r2SCAN meta-GGA predicts that Pt3Ga2S2 (R-3m) has a zz component of the S electric-field-gradient tensor in its principal axis system of 1.16 ×10²¹ V/m², an EFG asymmetry parameter η at the S site of 0.00, a S quadrupolar coupling constant CQ (absolute value) of 1.95 MHz and a highest pure quadrupole resonance frequency of sulfur of 0.973 MHz.
r²SCAN+rVV10 with HSE06 band edges gives a film of Pm3̄m SmRh(100) on F4̄3m BAs(100), lattice match 2 (remark: this method failed a lab check: a barrier's change between two metals on one substrate; 4f levels left out) an electron Schottky barrier of 1.23 eV and a hole Schottky barrier of 0.529 eV.
r2SCAN meta-GGA predicts that Nb6Mn7 (R-3m) has a volume of 13.9 Å³/atom.
r2SCAN meta-GGA predicts that L21 Co₂TiSn has a density ρ of 8.50 g/cm3, an energy relative to competing phases of -68 meV/atom, a cohesive energy (E_coh) of 4.72 eV atom⁻¹ and a DOS at EF of 0.21 per eV per atom. Measurements on it find a density of 8.49 g/cm³ (AlCu2Mn type, X-ray density).
r²SCAN with HSE06 band edges predicts that a NiBi₂/GaN(0001̄) stack (remark: this method failed its lab check) has an electron Schottky barrier of 1.45 eV and a hole Schottky barrier of 1.70 eV.
r²SCAN+rVV10 predicts that LiHgInBr₄ (C2/m) has a minimum indium–bromine bond distance d_min of 2.52 Å, a minimum lithium–bromine bond distance d_min of 2.52 Å and a minimum mercury–bromine bond distance d_min of 3.51 Å.
PBEsol+D3(BJ)-ATM+SOC gives tetragonal rutile SnO₂ ((100) plane strained biaxially by -0.75%) a lowest zone-centre optic mode frequency (negative when imaginary) of 91.41 1/cm.
r2SCAN meta-GGA gives Sr₄Ag₃Ga (Pmm2) a density of states at the Fermi level of 0.67 per eV per atom.